| Crystal | Space group | Case | Method | Remark | Result |
|---|---|---|---|---|---|
| C1 O5 Tb2 | No. 63 | - | HSE06 | 4f levels left out | calculated energy gap 5.96 eV |
| ordered Mg₇Hf₀.₅Zr₀.₅ | No. 6 | - | r2SCAN | - | mean Bader basin volume V_Bader of Mg 16.5 Å^3; mean Bader basin volume V_Bader of Hf 70.2 Å^3; mean Bader basin volume V_Bader of Zr 46.4 Å^3 |
| Al1 Cu1 Ge1 Te4 | No. 82 | 300 K | r2SCAN+rVV10 | - | lattice thermal conductivity along the a axis within a single 100 nm grain 3.1 W m⁻¹ K⁻¹; lattice thermal conductivity along the b axis within a single 100 nm grain 3.1 W m⁻¹ K⁻¹; single-grain lattice thermal conductivity κl (c axis, 100 nm grain) 2.7 W m⁻¹ K⁻¹ |
| Au2 Bi2 Ca3 | No. 71 | - | r2SCAN+rVV10 | - | unscreened plasma frequency along a 2.66 eV; unscreened plasma frequency along b 1.48 eV; c-axis plasma frequency 2.28 eV; ωp (maximum over directions) 2.66 eV |